rev-vdW-DF2 run on SnPb3I8 (No. 156) finished: cell volume (12 atoms) = 503.6 Å³
r2SCAN run on mercury oxide (No. 160) finished: unit cell volume (hexagonal axes, Z = 9) = 316.4 Å³
r2SCAN run on PdY2As2 (No. 186) finished: cell volume V (Z = 2) = 220.1 Å³
r2SCAN+U run on β-V2O5 (P21/m) finished: unit cell volume (14 atoms) = 163.0 Å³, volume per atom = 11.64 Å³
PBEsol run on Ca5BaO6 (No. 12) finished: cell volume (Z = 2) = 355.5 Å³
MACE-MPA-0 (machine-learned potential) run on Te3MoO12 (P4/m) finished: conventional cell volume = 214.2 Å³, number of atoms in the cell = 16
PBE run on NiSi3P4 (No. 121) finished: unit cell volume = 282.8 Å³, number of atoms in the cell = 16, volume per atom = 17.68 Å³
r2SCAN+U run on IrNiLaO6 (No. 149) finished: conventional cell volume (Z = 1) = 117.1 Å³